DFT-r2SCAN gives BaZn3Ge in I4mm a cell volume V (10 atoms) of 215.3 Å³ and a volume per atom of 21.53 Å³.
rev-vdW-DF2 predicts that DySI in Pmmn has a cell volume V (Z = 2) of 202.3 Å³ and a volume per atom of 33.71 Å³.
DFT-r2SCAN gives Fe2O4V in P2/m a cell volume V of 71.33 Å³ and a number of formula units Z of 1.
DFT (LDA) predicts that CSiTaW in R3m has a cell volume V (hexagonal axes) of 158.3 Å³ and a number of atoms in the cell of 12.
DFT (LDA) predicts that cubic perovskite BaO3Pb has a cell volume V of 77.90 Å³ and a number of atoms in the cell of 5.
DFT-PBEsol gives C2CoLa in P41 a cell volume V of 209.8 Å³ and a number of atoms in the cell of 16.
r2SCAN+rVV10 gives AsCl6Cs in P1 a cell volume V (Z = 1) of 234.6 Å³.
DFT-PBEsol predicts that CePtIn in P-62m has a cell volume V (9 atoms) of 197.1 Å³ and a volume per atom of 21.90 Å³.
r2SCAN+rVV10 gives Bi2ClPY2 in P3m1 a cell volume V of 348.1 Å³ and a number of formula units Z of 2.
DFT-r2SCAN predicts that Cu2MoO5 in C2/m has a cell volume V (Z = 4) of 426.2 Å³.
PET-OMat-S (machine-learned potential) predicts that Ti2Ni2SnSi in Pmn21 has a cell volume V of 180.4 Å³ and a number of formula units Z of 2.
PET-OMat-S (machine-learned potential) predicts that Ag5Cu3 in P4/mmm has a cell volume V of 124.5 Å³, a number of formula units Z of 1 and a volume per atom of 15.56 Å³.
SOGGA gives Ba3CdO4 in Cmmm a cell volume V of 299.4 Å³ and a number of formula units Z of 2.
MACE-MPA-0+D3(BJ) (machine-learned potential) predicts that ordered Y3Ta0.5Nb0.5O7 in C2 has a cell volume V (44 atoms) of 592.0 Å³.
DFT-r2SCAN predicts that Ag4Ba3In2 in C2/m has a cell volume V (Z = 2) of 554.2 Å³.
Tersoff (force field) predicts that Ge7Si in R3 has a cell volume V (hexagonal axes, 24 atoms) of 494.9 Å³.
DFT-r2SCAN predicts that CoCr8 in C2/m has a cell volume V (Z = 2) of 202.9 Å³ and a volume per atom of 11.27 Å³.
DFT-r2SCAN predicts that AlGe11Ta18 in C2 has a cell volume V of 988.8 Å³ and a number of atoms in the cell of 60.
DFT-PBEsol gives Cd3PbSe4 in Cm a cell volume V of 453.2 Å³ and a number of atoms in the cell of 16.
PBE+U predicts that AgF7FeZn2 in Imma has a cell volume V (44 atoms) of 577.3 Å³.
MACE-MPA-0 (machine-learned potential) gives BiCd3O8 in R-3m a cell volume V (hexagonal axes, 36 atoms) of 675.3 Å³ and a volume per atom of 18.76 Å³.
DFT-r2SCAN predicts that Cd2MgSSe2 in Immm has a cell volume V (Z = 2) of 256.2 Å³.
DFT-PBE predicts that Cd4MgO6Zn in P3m1 has a cell volume V (12 atoms) of 183.8 Å³.
DFT-HSE06 predicts that InOSc2 in R-3m has a cell volume V (hexagonal axes, Z = 3) of 200.5 Å³ and a volume per atom of 16.71 Å³.